DFT results

Formula; Symmetry; System; Method; Remark; r2SCAN activation energy for H2S dissociation from the gas phase [eV]
PuPt5; P6/mmm; (10-10) face; the study of a molecule's splitting in DFT (r2SCAN, on a path from the gas that only a learned potential relaxed); on the PuPt side of (10−10); 0.00